## skutterudite iridium triantimonide
r²SCAN results
maximum polar LO phonon wavenumber: 212 cm-1

## PZT 25/75 (space group No. 107)
r²SCAN results
maximum polar LO phonon wavenumber: 835 cm-1

## γ-pearl ash
r²SCAN results
maximum polar LO phonon wavenumber: 1514 cm-1

## BiIrSe (space group No. 198)
r²SCAN results
maximum polar LO phonon wavenumber: 215 cm-1

## bixbyite aluminium oxide (space group No. 206)
r²SCAN results
maximum polar LO phonon wavenumber: 886 cm-1

## lithium ammonium monofluorophosphate (space group No. 14)
r2SCAN and r2SCAN+rVV10 results
maximum polar LO phonon wavenumber: 3387 cm-1

## cubic hafnium(IV) nitride (space group No. 220)
r²SCAN results
maximum polar LO phonon wavenumber: 636 cm-1

## Ba3TiMo2O9 (space group C2)
r2SCAN+U and PBEsol+U results
maximum polar LO phonon wavenumber: 735 cm-1

## BF3OSr (space group No. 14)
r²SCAN results
maximum polar LO phonon wavenumber: 1268 cm-1

## hambergite (BBe2HO4)
r²SCAN results
maximum polar LO phonon wavenumber: 3600 cm-1

## Sc3GaO6 (space group R-3)
r²SCAN results
maximum polar LO phonon wavenumber: 726 cm-1

## SiTe2 (space group P21/c)
r2SCAN and r2SCAN+rVV10 results
maximum polar LO phonon wavenumber: 402 cm-1

## CuAu-ordered InGaP2 (space group P-4m2)
r²SCAN results
maximum polar LO phonon wavenumber: 368 cm-1
expt.: Ga0.5In0.5P (R3m): zone-centre LO phonon 360 cm⁻¹ (film, InP-like LO mode, spontaneously ordered alloy, approximate, Raman scattering)

## lithium terbium tetraphosphate (space group No. 15)
r²SCAN results
maximum polar LO phonon wavenumber: 1338 cm-1

## BaNd2O5Pt (space group No. 127)
r²SCAN results
maximum polar LO phonon wavenumber: 693 cm-1

## Ag3S8Sc3Zr (space group No. 166)
r²SCAN results
maximum polar LO phonon wavenumber: 357 cm-1